1. Zr3AlN2 (10-10) [P63/mmc, #194]: r2SCAN+rVV10 surface energy 1.9 J/m2
2. Co3Fe2Ge (10-10) [P-3m1, #164], 3.4 Å thick film: r2SCAN surface energy 2.4 J/m2
3. AlFe5Mn2 (114) [I4/mmm, #139]: r2SCAN surface energy 2.1 J/m2
4. GaNi4O8 (110) [I-4m2, #119]: r2SCAN surface energy 0.6 J/m2
5. Heusler MgNi2In [Fm-3m], (110) surface, ending in MgNi2In over MgNi2In: r2SCAN surface energy 1.2 J/m2
6. In6PtSr (001) [P4/mmm, #123], outermost layer half a layer of Sr, subsurface In: r2SCAN surface energy 0.6 J/m2
7. Al2CoMn (110) [P4/mmm, #123]: r2SCAN surface energy 2.0 J/m2
8. Zr2TiRh3 [Immm], (001) surface, 21.9 Å film: SG4 (remark: doubtful: it includes the strain energy of another functional's geometry) surface energy 1.7 J/m2
9. AgZn3Pd(PO4)3 [C2/c], (10-1) surface: r2SCAN+rVV10 surface energy 0.9 J/m2
10. AlNaK2H2F4 (001) [I4/mmm, #139]: r2SCAN+rVV10 surface energy 0.6 J/m2
11. W2NbTa (110) [Fm-3m, #225], 6.8 Å thick film: MS1 (remark: doubtful: it includes the strain energy of another functional's geometry) surface energy 3.1 J/m2
12. RuZnO4 (100) [Cmmm, #65]: r2SCAN surface energy 0.7 J/m2
13. AgPd2Gd (211) [P4/mmm, #123]: r2SCAN surface energy 1.2 J/m2
14. Ag5YBa2S6 (31-1) [C2/m, #12]: r2SCAN surface energy 0.4 J/m2
15. AgCuPO4 [Pbca], (102) surface, ending in AgO over half a plane of O, half a plane of O, P, Cu, PO and 2 O: r2SCAN surface energy 0.6 J/m2
16. Rb3BSe3 (10-12) [P63/m, #176]: r2SCAN surface energy 0.2 J/m2